First-principles data

With HSE, we obtain for tricalcium silicate (Ca3SiO5) in P63mc, hexagonal a calculated E_gap of 4.37 eV.
Calculations on Nb7Fe3B8 in P6/mmm with r²SCAN yield an elastic shear modulus of 182 GPa, a Young's modulus of elasticity of 443 GPa, a Poisson ratio of 0.21, a density of 7.56 g/cm^3, an incompressibility K of 256 GPa and an A_U of 0.24.
With GGA-PBEsol, we obtain for potassium magnesium chloride (KMgCl3) in Pm-3m, cubic a volume per atom of 24.2 A^3/atom.
Calculations on amorphous Ge3Se2S5 with r2SCAN+rVV10 (remark: a learned potential made the glass; this method failed its lab check; its conductivities tend to be low) yield an Allen–Feldman (AF) thermal conductivity at room temperature of 0.178 W/m·K and a D_th at room temperature of 0.137 mm²/s.
Calculations on Ca8Ir2Pd in Cm, monoclinic with r²SCAN yield an average Bader volume per Ca atom of 18.7 Å3, an average Bader volume per Ir atom of 58.5 Å3 and an average Bader volume per Pd atom of 53.1 Å3.
With GGA-PBEsol, we obtain for Y2NiPtGa4Al8 in I4/mmm (remark: doubtful) a density of electronic states g(E) within roughly 0.4 eV on either side of the Fermi level of 0.237 states/eV per atom.
With MACE-MPA-0 (machine-learned potential), we obtain for a neutral missing arsenic atom in UAsS in I4/mmm, tetragonal (30-atom cell, μ_i = μ_i(pure element)) a formation energy of 1.13 eV.
With r²SCAN, we obtain for Ti2MnAu in P4/mmm, tetragonal a total DOS at the Fermi energy calculated with SOC of 0.58 per eV per atom.
With r2SCAN+U+rVV10, we obtain for FeGaCl6 in Cm, monoclinic a hull distance of 56 meV atom⁻¹ and a density of 2.46 g/cm^3.
With HSE, we obtain for BGGS (BaGa2GeS6) in P1, triclinic (NM calculation) a formation enthalpy of -1.05 eV atom⁻¹.
With r2SCAN+rVV10, we obtain for Hg7P4Br6 in P21/c a shortest P–P distance of 2.18 Å, a shortest Hg–P bond length of 2.42 Å and a shortest Hg–Br bond length of 2.57 Å.
Calculations on TaW3 in R-3m, rhombohedral with r²SCAN yield a plasma frequency of 6.33 eV, a Fermi-surface rms average of v_F of 8.46 ×10⁵ m/s, a bulk resistivity × electron mean free path of 11.6 ×10⁻¹⁶ Ω m², a ħω_p,min of 6.17 eV, a maximum plasma energy ħω_p of 6.63 eV and a figure of merit ρλ along the optimal transport axis of 10.3 ×10⁻¹⁶ Ω m².
With r²SCAN, we obtain for Ga2Ti2O7 in P21/c, monoclinic a hole eff. mass (34° from c) of 0.94 mₑ, a hole effective mass along b of 2.0 mₑ and a hole mass 34° off the bc-plane normal of 8.5 mₑ.
Calculations on InCu in P63/mmc (at 10 GPa) with PET-MAD-S 1.6 (machine-learned potential) (remark: without LO-TO splitting) yield a maximum zone-center phonon frequency (no LO-TO splitting) of 288 cm⁻¹.
Calculations on ordered Sr0.5Ca0.5AgCuSi2 in C222, orthorhombic with MACE-MPA-0 (machine-learned potential) yield a frequency of the lowest Γ-point optical mode (negative values denote imaginary frequencies) of 62.26 cm⁻¹.
With r²SCAN, we obtain for cubic Laves phase ZrNi2 (110) (Ni termination above ZrNi) an E_vac − E_F of 4.30 eV.